DFT results

With r2SCAN meta-GGA, we obtain for CaPt2Si (space group Pnma) a states at the Fermi level of 0.31 per eV per atom.

With r2SCAN meta-GGA, we obtain for Sr2ZnSn3 (space group Pmm2, orthorhombic) a states at the Fermi level of 0.39 per eV per atom.

With r2SCAN+U, we obtain for NiAmAtO6 (space group P312, trigonal) a states at the Fermi level of 0.031 per eV per atom.

Calculations on Sr3Au2Zn2P4 (space group P-3m1, trigonal) with r2SCAN meta-GGA yield a states at the Fermi level of 0.053 per eV per atom.